Computed values

Crystal  Symmetry  Method  Result
K2Pu2O7  P21/m  r2SCAN+U  unit-cell volume (22 atoms) 352.0 Å³; volume per atom 16.00 Å³
Au3TeBr  R3m  r2SCAN+rVV10  unit-cell volume (hexagonal axes) 407.2 Å³; number of atoms in the cell 15
TiCo2NiSi5  #156  r²SCAN  unit-cell volume 118.6 Å³; number of atoms in the cell 9; volume per atom 13.18 Å³
Zr8Fe2Rh  #12  r²SCAN  unit-cell volume (Z = 2) 436.3 Å³
NiGeAs  #216  LDA  unit-cell volume 185.0 Å³; number of atoms in the cell 12
Ba3Rh2MnO9  P63/mmc  PBE+U  unit-cell volume (30 atoms) 421.5 Å³
RbPb2Cl5  P21/c  PBE  unit-cell volume (32 atoms) 971.8 Å³
Sr3AlGaAs4  #8  r²SCAN  unit-cell volume (Z = 2) 492.0 Å³
CsK3S2  #122  HSE06  unit-cell volume (24 atoms) 892.4 Å³
chalcopyrite ZnGeAs2  I-42d  r²SCAN  unit-cell volume (16 atoms) 360.8 Å³
TaVNb2O10  #8  r²SCAN  unit-cell volume 371.8 Å³; number of formula units Z 2; volume per atom 13.28 Å³
Ta2Ti5  #12  PBEsol  unit-cell volume (14 atoms) 234.4 Å³; volume per atom 16.74 Å³